DFT results

r²SCAN run on CHfSbZr [P-6m2] finished: imaginary dielectric function ε_2 (interband only) at 3 eV = 13, imaginary dielectric function ε_2 (interband only) at 5 eV = 12
r²SCAN run on Ir2GeAs [Pmc21] finished: imaginary dielectric function ε_2 (interband only) at 0.5 eV = 2.0, imaginary dielectric function ε_2 (interband only) at 0.75 eV = 5.5, imaginary dielectric function ε_2 (interband only) at 1 eV = 7.7, imaginary dielectric function ε_2 (interband only) at 1.25 eV = 12, imaginary dielectric function ε_2 (interband only) at 1.5 eV = 18, imaginary dielectric function ε_2 (interband only) at 2 eV = 15
r²SCAN run on Mn2RuZnN [P4/mmm] finished: imaginary dielectric function ε_2 (interband only) at 0.5 eV = 49, imaginary dielectric function ε_2 (interband only) at 0.75 eV = 28, imaginary dielectric function ε_2 (interband only) at 1 eV = 19, imaginary dielectric function ε_2 (interband only) at 1.25 eV = 15, imaginary dielectric function ε_2 (interband only) at 1.5 eV = 18, imaginary dielectric function ε_2 (interband only) at 2 eV = 27
r²SCAN run on Au2PtZn2 [Cmmm] finished: imaginary dielectric function ε_2 (interband only) at 0.5 eV = 36, imaginary dielectric function ε_2 (interband only) at 0.75 eV = 19, imaginary dielectric function ε_2 (interband only) at 1 eV = 24, imaginary dielectric function ε_2 (interband only) at 1.25 eV = 23, imaginary dielectric function ε_2 (interband only) at 1.5 eV = 18, imaginary dielectric function ε_2 (interband only) at 2 eV = 12